Calculated properties

Q: What does DFT (r2SCAN) give for clinopyroxene LiCrGe2O6 (space group P21/c, No. 14)?
A: The magnetic moment is 0.30 Bohr magnetons per atom.

Q: What does DFT (PBEsol) give for the (100) facet of tetragonal Heusler FeRh2Sn (4.1 Å film)?
A: The magnetic moment is 1.00 Bohr magnetons per atom.